Task: estimate the r2SCAN result for Ti4GeC2S in No. 187.
Answer: ΔE_hull 8 meV/atom, atomisation energy per atom 6.25 eV per atom, N(E_F) 0.41 per eV per atom, bare Sommerfeld coefficient 7.68 mJ/(mol K²) and crystal density 5.15 g/cm^3

Q: What does r2SCAN+rVV10 give for CuTl2RbCl5 in No. 140?
A: The ΔE_hull is 32 meV/atom, the atomisation energy per atom is 3.12 eV per atom, the N(E_F) is 0.40 per eV per atom, the bare Sommerfeld coefficient is 8.46 mJ/(mol K²), the crystal density is 5.06 g/cm^3 and the DFT+SOC formation energy is -1.276 eV per atom.

Task: estimate the r2SCAN result for FeScPH in No. 129.
Answer: ΔE_hull 0.0 meV/atom, atomisation energy per atom 4.46 eV per atom, N(E_F) 0.17 per eV per atom, bare Sommerfeld coefficient 1.60 mJ/(mol K²) and crystal density 4.57 g/cm^3

Q: What does r2SCAN give for Y6NS5 in No. 12?
A: The ΔE_hull is 30 meV/atom, the atomisation energy per atom is 5.87 eV per atom, the N(E_F) is 0.35 per eV per atom, the bare Sommerfeld coefficient is 10.0 mJ/(mol K²) and the crystal density is 4.88 g/cm^3.

Q: What does r2SCAN give for AgSeS in No. 10?
A: The ΔE_hull is 15 meV/atom, the atomisation energy per atom is 2.85 eV per atom, the N(E_F) is 0.44 per eV per atom, the bare Sommerfeld coefficient is 3.12 mJ/(mol K²) and the crystal density is 5.52 g/cm^3.

Q: What does r2SCAN give for In3AgLa6 in No. 11?
A: The ΔE_hull is 48 meV/atom, the atomisation energy per atom is 3.81 eV per atom, the N(E_F) is 0.87 per eV per atom, the bare Sommerfeld coefficient is 20.4 mJ/(mol K²) and the crystal density is 6.84 g/cm^3.

Task: estimate the r2SCAN result for TiMnNiGa in F-43m.
Answer: ΔE_hull 131 meV/atom, atomisation energy per atom 4.16 eV per atom, N(E_F) 1.06 per eV per atom, bare Sommerfeld coefficient 10.04 mJ/(mol K²) and crystal density 7.23 g/cm^3

Q: What does r2SCAN+rVV10 give for La4PtPSe2 in P2/m?
A: The ΔE_hull is 73 meV/atom, the atomisation energy per atom is 5.88 eV per atom, the N(E_F) is 0.72 per eV per atom, the bare Sommerfeld coefficient is 13.60 mJ/(mol K²), the crystal density is 6.96 g/cm^3 and the DFT+SOC formation energy is -1.870 eV per atom.

Q: What does r2SCAN give for InSrBa4 in No. 123?
A: The ΔE_hull is 32 meV/atom, the atomisation energy per atom is 2.27 eV per atom, the N(E_F) is 0.44 per eV per atom, the bare Sommerfeld coefficient is 6.24 mJ/(mol K²) and the crystal density is 3.70 g/cm^3.

Task: estimate the r2SCAN result for Al2Au4Y3 in No. 38.
Answer: ΔE_hull 17 meV/atom, atomisation energy per atom 4.57 eV per atom, N(E_F) 0.68 per eV per atom, bare Sommerfeld coefficient 14.31 mJ/(mol K²), crystal density 9.75 g/cm^3 and DFT+SOC formation energy -0.919 eV per atom

Q: What does r2SCAN give for Au2GdLi in No. 194?
A: The ΔE_hull is 0.0 meV/atom, the atomisation energy per atom is 3.86 eV per atom, the N(E_F) is 0.52 per eV per atom, the bare Sommerfeld coefficient is 4.88 mJ/(mol K²), the crystal density is 11.35 g/cm^3 and the DFT+SOC formation energy is -0.762 eV per atom.

Q: What does r2SCAN give for Mn8NbTi3 in No. 156?
A: The ΔE_hull is 0.0 meV/atom, the atomisation energy per atom is 3.97 eV per atom, the N(E_F) is 0.52 per eV per atom, the bare Sommerfeld coefficient is 14.6 mJ/(mol K²) and the crystal density is 6.52 g/cm^3.